First-principles data

When NiPd2Pt [P4/mmm] is calculated with DFT (r2SCAN), the energy above hull is 55 meV/atom, the cohesive energy is 4.65 eV/atom, the states at Fermi level is 1.32 per eV per atom, the unenhanced Sommerfeld coefficient is 12.40 mJ/(mol K²), the density is 13.76 g/cm³ and the formation energy with spin-orbit coupling is -0.018 eV/atom.
When Y3In3Al2 [Cmcm] is calculated with DFT (r2SCAN), the energy above hull is 53 meV/atom, the cohesive energy is 3.90 eV/atom, the states at Fermi level is 0.68 per eV per atom, the unenhanced Sommerfeld coefficient is 12.88 mJ/(mol K²) and the density is 5.64 g/cm³.
We ran PBEsol+DMFT on CrB-type VB and found that its electronic heat capacity coefficient γ is 1.824 mJ/(mol K²).
When Ba2YInTe5 [Cmc21] is calculated with r²SCAN+rVV10, the vibrational entropy (50 K) is 83.7 J/(mol K), the vibrational entropy (100 K) is 196.2 J/(mol K), the vibrational entropy (200 K) is 337.5 J/(mol K), the vibrational entropy (298 K) is 423.9 J/(mol K), the vibrational entropy (600 K) is 579.6 J/(mol K) and the vibrational entropy (1000 K) is 693.9 J/(mol K).
When La3ScSn2 [Immm] is calculated with DFT (r2SCAN), the energy above hull is 41 meV/atom, the cohesive energy is 4.44 eV/atom, the states at Fermi level is 0.71 per eV per atom, the unenhanced Sommerfeld coefficient is 10.08 mJ/(mol K²), the density is 6.00 g/cm³ and the formation energy with spin-orbit coupling is -0.721 eV/atom.
When Sc5ZrN4 [C2/m] is calculated with DFT (r2SCAN), the energy above hull is 58 meV/atom, the cohesive energy is 6.20 eV/atom, the states at Fermi level is 0.31 per eV per atom, the unenhanced Sommerfeld coefficient is 7.4 mJ/(mol K²) and the density is 4.37 g/cm³.
We ran PBEsol+DMFT at 600 K with a fixed double counting on Zr2Fe3Ge [P63/mmc] and found that its magnetic ions' share of the states at the poorer edge of the gap by DMFT, taken as 0 if there is no gap or a wide band sets it is 0.00 % and its electronic heat capacity coefficient by DMFT is 109.8 mJ/(mol K²).
When TaRuPd2 [P4/mmm] is calculated with DFT (r2SCAN), the energy above hull is 57 meV/atom, the cohesive energy is 5.97 eV/atom, the states at Fermi level is 0.77 per eV per atom, the unenhanced Sommerfeld coefficient is 7.32 mJ/(mol K²), the density is 13.8 g/cm³ and the formation energy with spin-orbit coupling is -0.354 eV/atom.
We ran DFT (r2SCAN) on Ir2CuGa2 [P4/mbm] and found that its energy above hull is 109 meV/atom, its cohesive energy is 5.02 eV/atom, its states at Fermi level is 0.29 per eV per atom, its unenhanced Sommerfeld coefficient is 3.45 mJ/(mol K²), its density is 13.42 g/cm³ and its formation energy with spin-orbit coupling is -0.233 eV/atom.
We ran DFT (r2SCAN) on TiTa2Pt [P42/mmc] and found that its energy above hull is 8 meV/atom, its cohesive energy is 7.14 eV/atom, its states at Fermi level is 0.43 per eV per atom, its unenhanced Sommerfeld coefficient is 4.08 mJ/(mol K²), its density is 14.97 g/cm³ and its formation energy with spin-orbit coupling is -0.587 eV/atom.
We ran PBEsol+DMFT on Nb6ReAl [Pm-3] and found that its electronic heat capacity coefficient γ is 12.312 mJ/(mol K²).
When marcasite FeS2 [Pnnm] (pressurized to 2 GPa) is calculated with DFT (r2SCAN), the lowest optical phonon at the zone centre (negative if imaginary) is 214.1 cm⁻¹, the mean linear thermal expansion coefficient at 300 K is 7.280 10⁻⁶/K, the mean Grüneisen parameter at 300 K is 1.440, the heat capacity at constant pressure at 300 K is 60.96 J/(mol K) and the entropy at 298.15 K is 50.61 J/(mol K). Measurements on FeS2 (marcasite, Pnnm) at ambient pressure find a heat capacity of 62 J/(mol K) and a standard entropy of 53.9 J/(mol K) (298 K). Measurements on FeS2 (pyrite, Pa-3) at ambient pressure find a linear thermal expansion coefficient of 9.08 10⁻⁶/K (313 K) and a Grüneisen parameter of 1.47.
We ran DFT-PBEsol on InGa3Al2P6 [Pmm2] and found that its lowest optical phonon at the zone centre (negative if imaginary) is 64.27 cm⁻¹, its mean linear thermal expansion coefficient at 300 K is 3.912 10⁻⁶/K, its mean Grüneisen parameter at 300 K is 0.564, its heat capacity at constant pressure at 300 K is 259.4 J/(mol K) and its entropy at 298.15 K is 312.1 J/(mol K).
We ran DFT (r2SCAN) on Nb2RhPt9 [P4/mmm] and found that its energy above hull is 65 meV/atom, its cohesive energy is 6.26 eV/atom, its states at Fermi level is 0.62 per eV per atom, its unenhanced Sommerfeld coefficient is 17.6 mJ/(mol K²), its density is 18.33 g/cm³ and its formation energy with spin-orbit coupling is -0.454 eV/atom.
We ran r²SCAN+rVV10 on Ca2LaIr [Amm2] and found that its energy above hull is 68 meV/atom, its cohesive energy is 4.40 eV/atom, its states at Fermi level is 0.49 per eV per atom, its unenhanced Sommerfeld coefficient is 4.60 mJ/(mol K²), its density is 5.19 g/cm³ and its formation energy with spin-orbit coupling is -0.309 eV/atom.
When Ta2NbSi6 [C222] is calculated with PBEsol+DMFT, the electronic heat capacity coefficient γ is 7.929 mJ/(mol K²).